DFT results

We ran TM on MoNi7 (Fm-3m) (remark: doubtful) and found that its conventional cell volume is 352.9 Å³ and its number of atoms in the cell is 32.
We ran LDA on NiRhAl2 (P4/mmm) and found that its conventional cell volume is 48.66 Å³ and its number of formula units Z is 1.
When PdPt3 (P4/mmm) is calculated with EAM (force field), the conventional cell volume (4 atoms) is 59.68 Å³.
When RhP (Pnma) is calculated with r²SCAN, the conventional cell volume is 111.4 Å³ and the number of formula units Z is 4.
We ran LDA on HfPtTe4 (P2/m) and found that its conventional cell volume is 160.2 Å³ and its number of formula units Z is 1.
We ran r²SCAN on Al17P18H3 (Cm) and found that its conventional cell volume (76 atoms) is 1496 Å³.
When Ga3AlNSb3 (Cm) is calculated with GGA-PBEsol, the conventional cell volume is 372.7 Å³ and the number of atoms in the cell is 16.
We ran GGA-PBEsol on Co3Cu4Ga (P3m1) and found that its conventional cell volume (Z = 1) is 91.50 Å³.
We ran vdW-DF-cx on Al2Se2Te (I41md) and found that its conventional cell volume is 568.6 Å³ and its number of formula units Z is 4.
When Mn2SnSb (Pnma) is calculated with r²SCAN, the conventional cell volume (Z = 4) is 337.8 Å³.
When CaSnTe2 (P4/mmm) is calculated with LDA, the conventional cell volume (4 atoms) is 120.9 Å³.
When Na2Be2AsP (C2/m) is calculated with PET-MAD-S 1.6+D3(BJ) (machine-learned potential), the conventional cell volume (24 atoms) is 414.4 Å³.
When TiSnSb (Fmmm) is calculated with r²SCAN, the conventional cell volume (24 atoms) is 522.7 Å³ and the volume per atom is 21.78 Å³.
When Bh CoPt is calculated with MACE-MPA-0 (machine-learned potential), the conventional cell volume is 27.42 Å³, the number of formula units Z is 1 and the volume per atom is 13.71 Å³.
When Cs2Ge2O3 (I213) is calculated with r2SCAN+rVV10, the conventional cell volume (28 atoms) is 620.2 Å³.
When CdHgSe2 (P-4m2) is calculated with PET-MAD-S 1.6 (machine-learned potential), the conventional cell volume is 117.3 Å³ and the number of formula units Z is 1.